Calculations on ScHf7 (space group Immm, no. 71) with r²SCAN yield a colour CIELAB (L*) of 80, a colour CIELAB (a*) of 1, a colour CIELAB (b*) of 2 and a colour CIELAB (C*) of 2. Calculations on BaLa2Zn3 (space group P4/mmm, no. 123) with r²SCAN yield a colour CIELAB (L*) of 83, a colour CIELAB (a*) of -4, a colour CIELAB (b*) of 1 and a colour CIELAB (C*) of 4. Calculations on LaZn2 (space group Imma, no. 74) with r²SCAN yield a colour CIELAB (L*) of 83, a colour CIELAB (a*) of -3, a colour CIELAB (b*) of -1 and a colour CIELAB (C*) of 3. With r²SCAN, we obtain for LaPt2P2 (space group I4/mmm, no. 139) a colour CIELAB (L*) of 74, a colour CIELAB (a*) of 0.00, a colour CIELAB (b*) of 1 and a colour CIELAB (C*) of 1. Calculations on NiRh2In3 (space group P-3m1, no. 164) with r²SCAN yield a colour CIELAB (L*) of 72, a colour CIELAB (a*) of 4, a colour CIELAB (b*) of 4 and a colour CIELAB (C*) of 6. Calculations on Cm (space group Fm-3m) with r²SCAN yield a colour CIELAB (L*) of 82 and a colour CIELAB (a*) of 0.00. With r²SCAN, we obtain for TaPd12Ga3 (space group P4/mmm, no. 123) a colour CIELAB (L*) of 84, a colour CIELAB (a*) of -1, a colour CIELAB (b*) of 5 and a colour CIELAB (C*) of 5. Calculations on Tm5Si2Sb2 (space group Cmce, no. 64) with r²SCAN yield a colour CIELAB (L*) of 73, a colour CIELAB (a*) of -2, a colour CIELAB (b*) of 7 and a colour CIELAB (C*) of 7. Calculations on Pd8Sn2Bi (space group Immm) with r²SCAN yield a colour CIELAB (L*) of 82, a colour CIELAB (a*) of -1, a colour CIELAB (b*) of 7 and a colour CIELAB (C*) of 7. Calculations on ScHf2Co3 (space group P4/mmm, no. 123) with r²SCAN yield a colour CIELAB (L*) of 72, a colour CIELAB (a*) of -2, a colour CIELAB (b*) of -6 and a colour CIELAB (C*) of 6. With r²SCAN, we obtain for Ca2PtCu3Al4 (space group P-4m2, no. 115) a colour CIELAB (L*) of 87, a colour CIELAB (a*) of -1, a colour CIELAB (b*) of 8 and a colour CIELAB (C*) of 9. Calculations on Hf3ZrC2Sb2 (space group P3m1, no. 156) with r²SCAN yield a colour CIELAB (L*) of 78, a colour CIELAB (a*) of 4, a colour CIELAB (b*) of 10 and a colour CIELAB (C*) of 10. Calculations on InTe (space group Pm-3m) with r2SCAN+rVV10 yield a colour CIELAB (L*) of 67, a colour CIELAB (a*) of 21, a colour CIELAB (b*) of -20 and a colour CIELAB (C*) of 29. Calculations on SrZn6Ga4 (space group P-6m2, no. 187) with r²SCAN yield a colour CIELAB (L*) of 89, a colour CIELAB (a*) of -1, a colour CIELAB (b*) of -2 and a colour CIELAB (C*) of 2. With r2SCAN+rVV10, we obtain for Cu2ZrTe3 (space group P21/m) a colour CIELAB (L*) of 69, a colour CIELAB (a*) of -2, a colour CIELAB (b*) of -1 and a colour CIELAB (C*) of 2. Calculations on BiPd2O4 (space group P-1, no. 2) with r²SCAN yield a colour CIELAB (L*) of 64, a colour CIELAB (a*) of 0.00, a colour CIELAB (b*) of 3 and a colour CIELAB (C*) of 3. Calculations on ZrNiPt (space group Cmcm, no. 63) with r²SCAN yield a colour CIELAB (L*) of 81, a colour CIELAB (a*) of 0.00, a colour CIELAB (b*) of 5 and a colour CIELAB (C*) of 5. Calculations on MgFeRh2C (space group P4/mmm, no. 123) with r²SCAN yield a colour CIELAB (L*) of 76, a colour CIELAB (a*) of 1, a colour CIELAB (b*) of -1 and a colour CIELAB (C*) of 2. Calculations on ScHfFeRu (space group F-43m, no. 216) with r²SCAN yield a colour CIELAB (L*) of 75, a colour CIELAB (a*) of 4, a colour CIELAB (b*) of 0.00 and a colour CIELAB (C*) of 4. Calculations on Pd2Au8Sn (space group C2/m, no. 12) with r²SCAN yield a colour CIELAB (L*) of 83, a colour CIELAB (a*) of 0.00, a colour CIELAB (b*) of 7 and a colour CIELAB (C*) of 7. With r²SCAN, we obtain for Ti3Ru4Sn (space group Pmmm, no. 47) a colour CIELAB (L*) of 81, a colour CIELAB (a*) of -1, a colour CIELAB (b*) of 0.00 and a colour CIELAB (C*) of 1. With r²SCAN, we obtain for CaGaAl (space group C2/m, no. 12) a colour CIELAB (L*) of 81, a colour CIELAB (a*) of -1, a colour CIELAB (b*) of -3 and a colour CIELAB (C*) of 3. Calculations on ScPdSn4 (space group I4/mcm) with r²SCAN yield a colour CIELAB (L*) of 80, a colour CIELAB (a*) of 1, a colour CIELAB (b*) of 3 and a colour CIELAB (C*) of 3. With r²SCAN, we obtain for LaPdAuIn (space group R3m, no. 160) a colour CIELAB (L*) of 72, a colour CIELAB (a*) of 8, a colour CIELAB (b*) of 10 and a colour CIELAB (C*) of 13. Calculations on La3Ga2Al9 (space group Immm, no. 71) with r²SCAN yield a colour CIELAB (L*) of 84, a colour CIELAB (a*) of 1, a colour CIELAB (b*) of 0.00 and a colour CIELAB (C*) of 1. Calculations on ZrTi3Rh2 (space group P4mm, no. 99) with r²SCAN yield a colour CIELAB (L*) of 83, a colour CIELAB (a*) of -3, a colour CIELAB (b*) of 5 and a colour CIELAB (C*) of 6. With r2SCAN+rVV10, we obtain for Ni2InTe3 (space group P-3m1, no. 164) a colour CIELAB (L*) of 81, a colour CIELAB (a*) of -2, a colour CIELAB (b*) of 7 and a colour CIELAB (C*) of 8. Calculations on SrCaPd2Zn (space group Imm2, no. 44) with r²SCAN yield a colour CIELAB (L*) of 76, a colour CIELAB (a*) of -4, a colour CIELAB (b*) of 6 and a colour CIELAB (C*) of 7. With r²SCAN, we obtain for Ag5Au5Zn2 (space group C2/m) a colour CIELAB (L*) of 94, a colour CIELAB (a*) of -4, a colour CIELAB (b*) of 22 and a colour CIELAB (C*) of 22. With r²SCAN, we obtain for CuCo2Se4 (space group C2/m) a colour CIELAB (L*) of 79, a colour CIELAB (a*) of -3, a colour CIELAB (b*) of 7 and a colour CIELAB (C*) of 8. With r²SCAN, we obtain for V2Ru5Ir (space group Cm, no. 8) a colour CIELAB (L*) of 86, a colour CIELAB (a*) of -1, a colour CIELAB (b*) of -2 and a colour CIELAB (C*) of 2. Calculations on TaNb2 (space group I4/mmm, no. 139) with r²SCAN yield a colour CIELAB (L*) of 75, a colour CIELAB (a*) of 2, a colour CIELAB (b*) of -4 and a colour CIELAB (C*) of 4.